Calculated properties

rhombohedral GaMg2O6Sb [R3, #146] | r²SCAN+rVV10 | magnetic moment 0.00 μB per formula unit
half-Heusler IrMnSn | DFT-r2SCAN | magnetic moment 0.00 μB per formula unit
orthorhombic GeNiTe [Pbca, #61] | DFT-r2SCAN | magnetic moment 0.00 μB per formula unit
Dy3P2 [P-3m1] | rev-vdW-DF2 (remark: 4f moments left out) | magnetic moment 0.00 μB per formula unit
GeSbTe3 [R-3] | r²SCAN+rVV10 | magnetic moment 0.00 μB per formula unit
rhombohedral Ge3O14SnY4 [R-3m, #166] | DFT-r2SCAN | magnetic moment 0.00 μB per formula unit
trigonal Bi2InNaO6 [P3, #143] | DFT-r2SCAN | magnetic moment 0.00 μB per formula unit
orthorhombic HfNa2S3 [Fddd, #70] | r²SCANh | magnetic moment 0.00 μB per formula unit